According to QSGW, marcasite-type osmium diantimonide (based on the r2SCAN crystal structure) has a theoretical minimum direct band gap of 1.18 eV. According to r2SCAN, Bi2CoFe4 in I4/mcm has an E_form of 0.27 eV/atom. According to r2SCAN, MgMnN2 in I-4 has a maximum on-site magnetic moment of 2.81 μB, a μ0M of 0.00 T, an absolute spin polarisation at the Fermi level of 0.00 % and a FM stabilisation energy against the most favourable competing order of -16.8 meV per magnetic atom. At the r²SCAN and r²SCAN+rVV10 level, Br6Cs2Po in Fm-3m shows a static dielectric constant ε0 of 6.9. At the r²SCAN+U level, Ba3MnTi2O9 in P-3m1 shows a shear modulus G of 118 GPa, a Young's modulus E of 290 GPa, a Poisson's coefficient ν of 0.23, a volumetric mass density of 6.27 g/cm3, a bulk modulus (K) of 177 GPa and a universal elastic anisotropy index of 0.15. At the r2SCAN level, InReZr2 in P4/mmm shows a volumetric mass density of 10.03 g/cm3, an E_hull (compound itself excluded from the hull) of 15 meV per atom, a cohesion energy of 5.72 eV/atom and a total DOS at the Fermi energy of 0.26 per eV per atom. At the r²SCAN+rVV10 level, K2Pb2S2Te in C2/m shows an atomic volume of 35.1 Å³/atom. At the r²SCAN shifted to the HSE06 gap level, CuMgO12P3Ti in R3c shows a theoretical absorption onset relative to the band gap of 0.12 eV, a direct absorption edge (α = 10 μm⁻¹) of 2.51 eV, a direct absorption coefficient at 589 nm of 0.00 per μm and a theoretical maximum power conversion efficiency of a 0.5 μm thick solar cell from direct absorption of 13.2 %.